SrHfO3 (space group Pnma), Hf vacancy, in the growth that favours it most by r2SCAN with HSE06 band edges (remark: further charges may be stable) → formation energy at the VBM for charge state -2 10.90 eV, formation energy at the VBM for charge state -3 11.98 eV, formation energy at the VBM for charge state -4 13.64 eV
Mn5Pd6In (space group P2/m) by r²SCAN → maximum ρλ over the transport axes 28.3 ×10⁻¹⁶ Ω m²